First-principles data

We ran DFT (PBEsol) on Y2TeS in R3m and found that its unit-cell volume (hexagonal axes, 12 atoms) is 287.5 Å³.
When CsAlH2 in Cmcm is calculated with DFT (r2SCAN), the cell volume is 382.6 Å³ and the number of formula units Z is 4.
When ReIrSi2 in P2_1 is calculated with DFT (r2SCAN), the volume of the conventional unit cell is 109.5 Å³ and the number of formula units Z is 2.
We ran MACE-MPA-0 (machine-learned potential) on Ti3C2N in P-3m1 and found that its cell volume (6 atoms) is 59.99 Å³.
We ran DFT (r2SCAN) on CdZnSeTe in R3m and found that its volume of the unit cell (hexagonal axes) is 344.8 Å³ and its number of atoms in the cell is 12.
When InAl3N3Sb in P3m1 is calculated with DFT (LDA), the volume of the conventional unit cell (Z = 1) is 122.4 Å³.
We ran DFT (PBEsol) on Cd2SiGeAs4 in I-4 and found that its cell volume is 389.3 Å³, its number of formula units Z is 2 and its volume per atom is 24.33 Å³.
When SrSn in Cmcm is calculated with hybrid DFT (HSE06), the conventional cell volume (8 atoms) is 279.3 Å³.